Calculated properties

Task: estimate the r²SCAN result for Al$_{2}$Cu [I4/mmm].
Answer: optical absorption per unit volume of a small spherical particle in water between 400 and 700 nm 8.4 μm²/μm³ and optical absorption per unit volume of a small spherical particle in water between 700 and 1350 nm 0.88 μm²/μm³

Q: What does EV93 give for TlCaNaSi [F$\bar{4}$3m] (remark: doubtful)?
A: The hole effective mass (harmonic mean over directions) is 0.113 m₀.

Q: What does r²SCAN give for AlV$_{15}$ [Pm$\bar{3}$m]?
A: The density of states at the Fermi energy is 1.01 per eV per atom.

Q: What does HSE give for Co$_{2}$CuBaF$_{8}$ [P$\bar{1}$]?
A: The calculated electronic band gap is 3.47 eV.

Q: What does HSE06+SOC give for electrons in the conduction band of In$_{2}$Se$_{2}$S [C2/m]?
A: The highest power factor normalised by the relaxation time at room temperature is 6.1 ×10¹⁰ W/(m K² s), the highest power factor normalised by the relaxation time at 600 K is 17 ×10¹⁰ W/(m K² s) and the highest power factor normalised by the relaxation time at 900 K is 32 ×10¹⁰ W/(m K² s).

Q: What does r²SCAN give for Sc2ReB6 [Pbam]?
A: The imaginary dielectric function ε$_{2}$ (interband only) at 0.5 eV is 30, the imaginary dielectric function ε$_{2}$ (interband only) at 0.75 eV is 27, the imaginary dielectric function ε$_{2}$ (interband only) at 1 eV is 23, the imaginary dielectric function ε$_{2}$ (interband only) at 1.25 eV is 18, the imaginary dielectric function ε$_{2}$ (interband only) at 1.5 eV is 17 and the imaginary dielectric function ε$_{2}$ (interband only) at 2 eV is 17.

Task: estimate the r²SCAN result for InZnPtPd [F$\bar{4}$3m].
Answer: volume 15.9 Å^3/atom

Q: What does r²SCAN give for Al$_{3}$Ag$_{2}$Sr [P6/mmm]?
A: The heat of formation is -0.30 eV/atom.

Q: What does r²SCAN give for AuLaOSe [Cmme] (at 300 K)?
A: The phonon thermal conductivity along the a axis is 3.2 W/mK, the b-direction phonon thermal conductivity k$_{ph}$ is 4.1 W/mK and the lattice thermal conductivity along [001] is 1.1 W/mK.

Task: estimate the r²SCAN result for Rh$_{6}$Tb$_{2}$Si [Fm$\bar{3}$m].
Answer: shear modulus G 54 GPa and tensile modulus 147 GPa

Task: estimate the r²SCAN result for Zr3Ni4As4 [I-42m].
Answer: density of states effective mass for electrons 0.93 m₀, effective DOS N$_{c}$ (T = 300 K) 2.2e+19 per cm³, ΔE to next CB 0.05 eV, m$_{h}$* 0.84 m₀, effective hole mass for density of states calculations 2.4 m₀ and valence-band effective DOS at room temperature 9.1e+19 per cm³

Task: estimate the r²SCAN+rVV10 result for IrBiS$_{2}$ [P3m1].
Answer: heat of formation -0.37 eV/atom